Computed values

Task: estimate the r²SCAN+rVV10 result for Ba₅Bi₆In₂ in #55.
Answer: calculated electronic band gap Eg with SOC included 0.00 eV

Q: What does HSE06 give for a Ti-on-Sc substitution (TiSc) in scandium oxyfluoride (ScOF) in #70 (1 in 8)?
A: The calculated largest Eg near the Fermi energy is 3.337 eV, the calculated highest occupied to lowest unoccupied eigenvalue gap is 2.913 eV, the net spin magnetic moment per cell is 1 Bohr magnetons and the largest local magnetic moment (spin contribution) is 0.777 Bohr magnetons.

Task: estimate the r²SCAN+U+rVV10 result for Cl₄FeMn in #12.
Answer: formation energy per atom -1.42 eV per atom

Q: What does HSE06+D3(BJ) give for Sb₂Se₅Si₂Te in #1 (at 2 GPa)?
A: The volume is 24.4 Å³/atom.